{"compound": "ScCo4Cd", "space_group": "F-43m", "method": "r²SCAN", "density [g/cc]": 7.97, "energy relative to competing phases [meV atom⁻¹]": 33, "cohesive energy [eV per atom]": 4.11, "total DOS at the Fermi energy [per eV per atom]": 1.01}